First-principles data

Formula & Space group & Method & Lowest optical phonon at the zone centre (negative if imaginary) [cm⁻¹] & Mean electronic relative permittivity & Long-wavelength refractive index (mean over directions) \\
\hline
BiScKCsTe$_{4}$ & #10 & r2SCAN+D3(BJ) & 35.81 & 8.491 & 2.914 \\